Calculated properties

PBEsol run on Ag2B (Pnnm) (remark: doubtful: it relaxed to a cell whose proportions differ from the given one's by over 8%) finished: frequency of the lowest Γ-point optical mode (negative values denote imaginary frequencies) = -96.63 cm-1
r2SCAN+U run on Yb6NpO12 (#148) finished: nearest-neighbour Np–O distance = 2.06 angstrom, nearest-neighbour Yb–O distance = 2.17 angstrom
r2SCAN run on BaMg4Si3 (#123) finished: Ba phonon band center = 89 cm-1, Mg phonon band center = 218 cm-1, Si phonon band center = 242 cm-1
r2SCAN run on MgRh4Ga3 (#47) finished: 4d-projected electron count per Rh site in the occupied bands = 8.5, normalized first moment of the occupied Rh 4d projected density of states about EF = -2.74 eV, 4s-projected electron count per Ga site in the occupied bands = 1.0, normalized first moment of the occupied Ga 4s projected density of states about EF = -7.74 eV, 4p-projected electron count per Ga site in the occupied bands = 2.1, normalized first moment of the occupied Ga 4p projected density of states about EF = -4.29 eV
r2SCAN+rVV10 run on C18H13BF2N2O3 (#2) finished: Bader volume averaged over C sites = 9.9 Å³, Bader volume averaged over H sites = 5.9 Å³, Bader volume averaged over B sites = 1.2 Å³, Bader volume averaged over O sites = 17.1 Å³, Bader volume averaged over N sites = 12.0 Å³, Bader volume averaged over F sites = 15.4 Å³
r2SCAN+rVV10 run on C5H4N2O4Zn (#14) finished: exfoliation energy = 45.9 meV Å⁻², per-atom exfoliation energy = 54 meV atom⁻¹, interlayer binding energy without relaxation of the isolated layer = 62.6 meV Å⁻², ionization potential (IP) of the isolated layer = 5.45 eV, monolayer electron affinity χ = 1.92 eV
r2SCAN run on Au7Zn2Ga2 (C2/m) finished: ρλ product along the least favorable axis = 18.5 ×10⁻¹⁶ Ω m²
r2SCAN run on Ce2HTe2F (#187) finished: E_form = -2.2 eV atom⁻¹
vdW-DF2 run on c-BP finished: a-axis length = 4.607 angstrom [expt.: a = 4.538 Å]
r2SCAN+U run on CsTl2PuI6 (#146) finished: magnetic moment = 0.5 Bohr magnetons per atom
HSE06 run on LuInV2O8 (#82) (remark: without LO-TO splitting) finished: highest optical phonon frequency at Γ = 867 cm-1
r2SCAN run on Hf4Fe3Pd (Pmmm) finished: ρλ product along the least favorable axis = 13.6 ×10⁻¹⁶ Ω m², current spin polarization = 56 %
r2SCAN+rVV10 with HSE06 band edges run on Ni (100)/NdBO3 (101) (remark: this method failed a lab check: a barrier's change between two metals on one substrate; 4f levels left out) finished: electron Schottky barrier = 2.74 eV, hole Schottky barrier = 3.68 eV
r2SCAN run on Zr7N8 (P-1) finished: color coordinate L* = 68, a* value = 22, b* = 38, C* (CIELAB color) = 44
r2SCAN+rVV10 run on a-Hf-La-Al-Ta-O (cation ratio Hf:La:Al:Ta = 37:31:25:7) (remark: a learned potential made the glass) finished: glass-limit thermal conductivity at 300 K from Cahill's formula = 0.86 W m-1 K-1, Cahill minimum lattice thermal conductivity κ_min at high temperature = 0.94 W m-1 K-1, vL = 4.72 km s⁻¹, transverse sound speed cT = 2.45 km s⁻¹
r2SCAN+rVV10 run on C10H14CrN2NaO8 (C2/c) finished: CBM effective mass = 27.00 m0
r2SCAN run on CuZn2AlTe4 (#121) finished: NLO coefficient d_powder = 38.9 pm/V, largest second-harmonic generation d coefficient for all-parallel polarisations = 53.2 pm/V, Miller coefficient = 0.103 pm/V
optB88-vdW run on Cu3P (Pm-3m) (remark: doubtful: the cell is unstable against strain in DFT) finished: elastic stiffness coefficient c11 = 156.6 GPa, elastic stiffness coefficient c12 = 10.50 GPa, elastic stiffness coefficient c44 = -3.27 GPa
rVV10 run on Hf3TiSe5Te3 (#156) finished: frequency of the lowest Γ-point optical mode (negative values denote imaginary frequencies) = 14.40 cm-1
r2SCAN+rVV10 run on Cu2CdGeTe3Se (Cm) finished: mean atomic volume = 27 A^3/atom
r2SCAN+rVV10 run on Rb2EuMgBi2 (#115) finished: energy above the ground-state hull = 6 meV atom⁻¹, cohesive energy (E_coh) = 2.54 eV atom⁻¹, density = 5.32 g/cm³, DFT+SOC formation energy = -0.707 eV atom⁻¹
r2SCAN run on La5Pb3I (#193) finished: 5d-projected electron count per La site in the occupied bands = 2.1, normalized first moment of the occupied La 5d projected density of states about EF = -1.69 eV, 4f-projected electron count per La site in the occupied bands = 0.1, normalized first moment of the occupied La 4f projected density of states about EF = -1.16 eV, 6s-projected electron count per Pb site in the occupied bands = 1.5, normalized first moment of the occupied Pb 6s projected density of states about EF = -8.25 eV
r2SCAN+rVV10 run on K2AuAlCl6 (#5) finished: CBM effective mass = 0.93 m0
HSE06 run on Ca3Ce2PuN6 (#12) finished: computed bandgap energy = 1.7 eV